Computed values

Compound & Space group & Functional & Remark & Result \\
\hline
Hf3SiN & Cmcm & GGA-PBEsol & - & unit cell volume (Z = 4) 310.7 Å³ \\
D019 MoRh3 & P63/mmc & r2SCAN meta-GGA & - & unit cell volume (Z = 2) 112.0 Å³ \\
Zn2HfO4 & #65 & PBE0 & - & unit cell volume (14 atoms) 167.2 Å³ \\
Be3MoN3 & P63/mmc & r2SCAN meta-GGA & - & unit cell volume (Z = 2) 107.2 Å³; volume per atom 7.660 Å³ \\
Ca3GeCl3 & Pm-3m & r2SCAN+rVV10 & - & unit cell volume (Z = 1) 189.9 Å³ \\
LaFeO3 & R-3c & MACE-MPA-0 (machine-learned potential) & - & unit cell volume (hexagonal axes, 30 atoms) 376.5 Å³ \\
Ti2GeO6 & #5 & GGA-PBE & - & unit cell volume 316.4 Å³; number of formula units Z 2 \\
Bi6S2Se3Te4 & #8 & PET-OMat-S+D3(BJ) (machine-learned potential) & - & unit cell volume 902.1 Å³; number of formula units Z 2 \\
Ca4Ti3O10 & #61 & r2SCAN+rVV10 & - & unit cell volume 788.1 Å³; number of formula units Z 4 \\
MgCdZnAs2 & #137 & r2SCAN meta-GGA & - & unit cell volume 926.4 Å³; number of atoms in the cell 40 \\
BaZn2Ga2 & #139 & r2SCAN meta-GGA & - & unit cell volume (Z = 2) 220.1 Å³ \\
LuHfN2 & #166 & r2SCAN meta-GGA & - & unit cell volume (hexagonal axes, Z = 3) 147.4 Å³ \\
SnPt2Te6 & #164 & optB88-vdW & - & unit cell volume 258.8 Å³; number of atoms in the cell 9 \\
ScY2AlO6 & #12 & MACE-MPA-0 (machine-learned potential) & - & unit cell volume (Z = 2) 233.0 Å³ \\
beta-Ag2Te & - & GGA-PBE & - & unit cell volume (12 atoms) 281.5 Å³ \\
CaGa2 & P6/mmm & MACE-MPA-0 (machine-learned potential) & doubtful: it relaxed to a cell whose proportions differ from the given one's by over 8% & unit cell volume (3 atoms) 69.95 Å³ \\
Al2NP & #160 & DFT-LDA & - & unit cell volume (hexagonal axes, Z = 3) 175.1 Å³ \\
Sc7InN8 & #65 & PET-OMAD-S (machine-learned potential) & - & unit cell volume 362.1 Å³; number of formula units Z 2 \\
tetragonal Cu2CdGeSe4 & - & DFT-LDA & - & unit cell volume 353.5 Å³; number of atoms in the cell 16 \\
RbCaP3O9 & #188 & r2SCAN meta-GGA & - & unit cell volume 436.2 Å³; number of formula units Z 2 \\
HgZn7S6Se2 & #156 & SCAN & - & unit cell volume 333.6 Å³; number of formula units Z 1 \\
CuAu & P-3m1 & r2SCAN meta-GGA & - & unit cell volume (4 atoms) 59.72 Å³; volume per atom 14.93 Å³ \\
IrAs3 & #204 & optB86b-vdW & - & unit cell volume 622.7 Å³; number of formula units Z 8 \\
C16H16N4O4 & #2 & r2SCAN+rVV10 & - & unit cell volume 336.0 Å³; number of formula units Z 1 \\
MnIrCoPb & F-43m & PET-OMat-S (machine-learned potential) & - & unit cell volume 251.3 Å³; number of atoms in the cell 16 \\
NaSr2InI6 & #146 & MACE-MPA-0 (machine-learned potential) & - & unit cell volume (hexagonal axes, 30 atoms) 1399 Å³; volume per atom 46.62 Å³ \\
Laves phase CsBi2 & Fd-3m & r2SCAN+rVV10 & - & unit cell volume (Z = 8) 909.4 Å³ \\
Ge9Sn5 & #160 & GGA-PBEsol & - & unit cell volume (hexagonal axes) 1133 Å³; number of formula units Z 3 \\
MgSnN2 & #122 & r2SCAN meta-GGA & - & unit cell volume 223.0 Å³; number of formula units Z 4; volume per atom 13.94 Å³ \\
CdSn2ZnO4 & #99 & r2SCAN+D3(BJ) & - & unit cell volume 119.1 Å³; number of formula units Z 1; volume per atom 14.88 Å³ \\
MgGe2O5 & #2 & r2SCAN+rVV10 & - & unit cell volume (16 atoms) 160.6 Å³ \\
BaCaHf2O6 & #123 & r2SCAN meta-GGA & - & unit cell volume 139.4 Å³; number of atoms in the cell 10; volume per atom 13.94 Å³ \\